crystal & symmetry & theory & result \\
\hline
Ru$_3$Ir & Pmm2 & DFT (PBE) & conventional cell volume 55.73 Å³; number of formula units Z 1 \\
C$_{10}$H$_{16}$Cl$_4$N$_6$Pd & P-1 & r²SCAN+rVV10 & conventional cell volume 392.6 Å³; number of atoms in the cell 37 \\
NbNi2 & Fd-3m & SCAN & conventional cell volume 301.3 Å³; number of formula units Z 8 \\
NaEuO$_2$ & R-3m & DFT (r2SCAN) & conventional cell volume (hexagonal axes) 174.0 Å³; number of atoms in the cell 12; volume per atom 14.50 Å³ \\
Cu$_2$Se & Pn-3m & DFT (LDA) & conventional cell volume (Z = 2) 131.3 Å³ \\
Co3Ag3Sb2 & P4mm & DFT (PBEsol) & conventional cell volume (8 atoms) 124.9 Å³ \\
Cs$_3$CrCl$_7$ & P2$_1$/c & r²SCAN+U+rVV10 & conventional cell volume 673.9 Å³; number of formula units Z 2 \\
PtF$_4$ & Fdd2 & r²SCAN+rVV10 & conventional cell volume (Z = 8) 491.2 Å³ \\
Mg$_2$Zn$_6$SeS$_3$Te$_4$ & Fmm2 & hybrid DFT (HSE06) & conventional cell volume 1630 Å³; number of formula units Z 4; volume per atom 25.46 Å³ \\
Ag$_9$Cu & P4/mmm & GFN1-xTB (tight binding) & conventional cell volume (Z = 1) 183.7 Å³; volume per atom 18.37 Å³ \\
ZnMo$_3$N$_6$ & R3m & DFT (r2SCAN) & conventional cell volume (hexagonal axes) 287.1 Å³; number of atoms in the cell 30; volume per atom 9.570 Å³ \\
trirutile V$_2$WO$_6$ & - & r²SCAN+U & conventional cell volume (18 atoms) 191.9 Å³ \\
La$_2$NiCu & Amm2 & DFT (PBEsol) & conventional cell volume (8 atoms) 182.8 Å³ \\
V$_5$In & Cmmm & PET-MAD-S 1.6 (machine-learned potential) & conventional cell volume (Z = 2) 174.7 Å³ \\
MgPt$_2$Be & P4/mmm & DFT (r2SCAN) & conventional cell volume (4 atoms) 53.80 Å³ \\
K$_3$BiO & C2/m & r²SCAN+rVV10 & conventional cell volume 2084 Å³; number of formula units Z 12 \\